| compound | theory | Poisson's ratio (polycrystalline average) | single-crystal elastic constant C11 [GPa] | single-crystal elastic constant C12 [GPa] | single-crystal elastic constant C13 [GPa] |
|---|---|---|---|---|---|
| monoclinic arsenic tritelluride | vdW-DF-cx | 0.217 | 57.7 | 11.3 | 14.8 |